Computed values

ordered Hf₀.₅Zr₀.₅I₃ in P31m, trigonal by r²SCAN+rVV10 -> magnetic moment 0.00 μB/atom
SnHfS₄ in I4̄, tetragonal by PET-OMAD-S (machine-learned potential) -> second-order elastic constant C44 11.14 GPa, Voigt-Reuss-Hill Poisson ratio ν_VRH 0.250, longitudinal wave speed c_L in a polycrystal 2.284 km/s, isotropic aggregate V_S 1.318 km/s, Θ_D (elastic) 143.5 K
Cr₂Ti in P6/mmm, hexagonal, spin-unpolarized by r2SCAN -> volumetric mass density 6.45 g cm⁻³, cohesion energy 3.35 eV per atom, electronic DOS g(E_F) 1.215 per eV per atom
W₂Mo in Immm, orthorhombic by r2SCAN -> cell volume per atom 16.2 A^3/atom
Cs2Ge5 in P63/mmc by r2SCAN -> volumetric mass density 3.85 g cm⁻³, cohesion energy 3.09 eV per atom
Co2P in Fm-3m by PBE (remark: doubtful) -> density of states N(E) averaged over approximately E_F ± 0.2 eV 0.537 states/eV per atom
CoCsF₅ in P4/m, tetragonal by r²SCAN+U -> calculated bandgap energy 0.85 eV
GaS in R3̄m, rhombohedral, ultrathin sheet, 3 layers thick by MACE-MPA-0+D3(BJ) (machine-learned potential) -> cleaving energy 0.31 J/m2
ordered Ta₀.₅Nb₀.₅C in P6̄m2, hexagonal by SevenNet-l3i5 (machine-learned potential) -> softest optical mode frequency at q = 0 (negative if unstable) 117.1 cm-1
MgZn4O5 in C2/m, +0.75% uniaxial strain along [001] by r2SCAN -> E_strain 0.450 meV atom⁻¹, uniaxial stress σ (positive in tension) 2.002 GPa
ordered CdS₀.₆Se₀.₄ in R3m, rhombohedral by PBEsol -> hole effective mass m_h* harmonically averaged over directions 0.213 m0
Fe₂LiF₆ in C2, monoclinic by r2SCAN -> formation energy from the elements -2.68 eV per atom